Calculated properties

diamond-cubic Ge (Fd-3m), C on Ge's site next to N on Ge's site / HSE / total magnetic moment in charge state 0 1 μ_B / total magnetic moment in charge state -1 0 μ_B / total magnetic moment in charge state -2 1 μ_B / total magnetic moment in charge state -3 0 μ_B